r2SCAN run on Sc₈C₃N(0001) surface (R3̄m), top layer 4 Sc, then C₃N finished: out-of-plane displacement of outer scandium atoms (positive away from the slab centre) = -0.07 angstrom
r2SCAN run on ZrTi2Ga4 (I4/mmm), (100) surface, ending in 2 Ga over ZrTi2 finished: out-of-plane displacement of outer gallium atoms (positive away from the slab centre) = -0.02 angstrom
r2SCAN run on YPtGe(001) surface (Pnma), top layer PtGe, then Y finished: out-of-plane displacement of outer germanium atoms (positive away from the slab centre) = 0.02 angstrom, out-of-plane displacement of outer platinum atoms (positive away from the slab centre) = -0.30 angstrom
r2SCAN run on ZrRhZn(001) surface (Cmcm), top layer a half layer of Zn, then ZrRh finished: out-of-plane displacement of outer zinc atoms (positive away from the slab centre) = -0.15 angstrom